First-principles data

crystal	space group	system	theory	(0/−1) defect level above the top of the valence band [eV]	(0/−1) defect level below the bottom of the conduction band [eV]
CdNaAs	Pnma	Li at the Cd position (LiCd)	r²SCAN with HSE06 band edges	0.02	0.22